Computed values

At the r2SCAN level, the (110) surface of In3(PO4)2 (space group I-43d) (ending in half a plane of O over O (out of PO3), half a plane of In2P2O4, PO2 (out of PO3), half a plane of O and In4O2) shows a filled surface states above valence top of 0.40 eV, an empty surface states below conduction bottom of 0.38 eV and a tensile surface stress averaged over directions of 0.4 N/m.
At the r2SCAN+U level, the (10-1) surface of Ni(VO)2(PO4)2 (space group P21/c) (ending in V over 2 O) shows a filled surface states above valence top of 0.16 eV, an empty surface states below conduction bottom of 0.34 eV and a tensile surface stress averaged over directions of -0.4 N/m.